Formula; Symmetry; Case; Theory; Remark; Result
triclinic V3WP6O24; P1; -; r2SCAN+U and HSE06; signs depend on the cell's orientation; "piezoelectric strain coefficient (d31) -0.2 pC/N; piezoelectric strain coefficient (d32) -0.5 pC/N; piezoelectric strain coefficient (d33) 0.6 pC/N; piezoelectric strain coefficient (d34) -2.0 pC/N; piezoelectric strain coefficient (d35) -0.7 pC/N; piezoelectric strain coefficient (d36) 1.1 pC/N"
cubic PdNi2Te4; Fd-3m; -; HSE06; -; "sizes of the largest moments within atomic spheres (Ni) 0.68 μB; sizes of the largest moments within atomic spheres (Pd) 0.17 μB"
rhombohedral WHfNa2O6; R-3; -; r2SCAN; -; cohesive energy with spin-orbit coupling 6.02 eV/atom
tetragonal PdMoNbTi; P4mm; -; r2SCAN; -; mean interband ε2 from 800 to 2500 nm 45
hexagonal In3Ni2Sc3; P-62m; -; r2SCAN; -; "unscreened plasma energy of free electrons 3.98 eV; least unscreened plasma energy over polarisations 2.90 eV; lowest plasmon 13.13 eV; plasmonic quality −ε1/ε2 at 633 nm 0.05; sunlight absorbed by an opaque piece 40 %; daylight through a 10 nm film 25 %"
triclinic C10H12ClNO2; P-1; -; r2SCAN+rVV10; -; "shear modulus 5.6 GPa; Young's modulus 14.5 GPa; Poisson ratio 0.30; density 1.46 g/cm³; hydrostatic bulk modulus 11.0 GPa; universal anisotropy index 3.4"
amorphous Ge41Te59; -; -; r2SCAN+rVV10; a learned potential made the glass; "harmonic heat capacity (100 K) 0.188 J/(g K); harmonic heat capacity (150 K) 0.212 J/(g K); harmonic heat capacity (200 K) 0.222 J/(g K); harmonic heat capacity (250 K) 0.227 J/(g K); harmonic heat capacity (300 K) 0.230 J/(g K); harmonic heat capacity (400 K) 0.233 J/(g K)"
rhombohedral In17Ba2; R-3m; -; r2SCAN; -; "interband ε2 (3 eV) 7.1; interband ε2 (5 eV) 1.5"
cubic ZnCo2Nb; Fm-3m; -; r2SCAN; -; "unscreened plasma energy of free electrons 3.66 eV; lowest plasmon 16.10 eV; sunlight absorbed by an opaque piece 45 %; daylight through a 10 nm film 14 %; mean interband ε2 from 800 to 2500 nm 19"
tetragonal Bi3Li4; I4/mmm; -; vdW-DF3-opt2; -; formation energy -0.4 eV/atom
rhombohedral Sr6ScGaB6O18; R-3; mobile holes (h⁺); r2SCAN+SOC; The holes are so heavy that they may hop rather than move in bands, which the calculation assumes; "Seebeck coefficient at 600 K (doping 1e+18 per cm³) 852 μV/K; Seebeck coefficient at 600 K (doping 1e+19 per cm³) 653 μV/K; Seebeck coefficient at 600 K (doping 1e+20 per cm³) 454 μV/K; Seebeck coefficient at 600 K (doping 1e+21 per cm³) 254 μV/K"
tetragonal BeZnSe2; I-42d; -; r2SCAN+SOC; -; "valence split off energy 0.40 eV; valence spin splitting 1 meV; valence spin splitting coefficient α 0.07 eV Å; conduction spin splitting 0.00 meV"
monoclinic Co5KO8; P2_1/m; no spin; r2SCAN+U; -; formation energy -1.2 eV/atom
orthorhombic NbAlBr8; Cmcm; -; r2SCAN+rVV10; -; "nearest neighbours (Al–Br) 2.26 Å; nearest neighbours (Nb–Br) 2.39 Å"
trigonal Rh2SrBa3O9; P-3m1; -; r2SCAN; -; "Curie temperature 259 K; mean field temperature 560 K; Curie Weiss temperature 560 K; magnon bandwidth 287 meV"
monoclinic ZnAuSr2N; P2_1/m; -; r2SCAN; -; "nearest neighbours (Zn–N) 1.91 Å; nearest neighbours (Sr–N) 2.54 Å; nearest neighbours (Au–Zn) 2.56 Å"
hexagonal Al3Ti3Hf; P6_3/m; -; r2SCAN; -; "unscreened plasma energy of free electrons 1.95 eV; least unscreened plasma energy over polarisations 1.67 eV; lowest plasmon 16.61 eV; sunlight absorbed by an opaque piece 43 %; daylight through a 10 nm film 20 %; width of hyperbolic range 0.00 eV"
CdZnSeS; P3m1; at 300 K; r2SCAN; -; "lattice thermal conductivity (a) 5.7 W/(m K); lattice thermal conductivity (b) 5.7 W/(m K); lattice thermal conductivity (c) 6.5 W/(m K)"
rhombohedral Ta2YCaO3N3; R3; gap: G0W0, wavelength: 589, thickness: 500; r2SCAN with independent particles and G0W0's gap, at long wavelengths; -; "long-wave refractive index by independent particles 2.51; long-wave birefringence by independent particles 0.222"
orthorhombic CrYGeO5; Pbam; -; HSE06, on the structure from r2SCAN+U; -; electronic permittivity 4.04
4H-SiC; P63mc; As on Si's site next to Ti on Si's site; HSE06; -; "transition level above valence band (+1/0) 2.48 eV; transition level below conduction band (+1/0) 0.66 eV"
monoclinic VSr2S4; P2_1/m; -; r2SCAN+rVV10; -; "bulk over shear modulus 2.23; longitudinal sound speed 4.25 km/s; transverse sound speed 2.25 km/s; mean sound speed 2.52 km/s; Debye temperature 258 K; minimum lattice thermal conductivity 0.58 W/(m K)"
Cr2P2O7; C2/m; -; PBEsol+SOC; -; "largest spin moment on one atom 3.650 μB; largest orbital moment on one atom, in size 0.016 μB"
HIO3; P212121; electrons; r2SCAN+SOC; -; "Seebeck coefficient at 900 K (doping 1e+18 per cm³) -695 μV/K; Seebeck coefficient at 900 K (doping 1e+19 per cm³) -497 μV/K; Seebeck coefficient at 900 K (doping 1e+20 per cm³) -301 μV/K; Seebeck coefficient at 900 K (doping 1e+21 per cm³) -131 μV/K"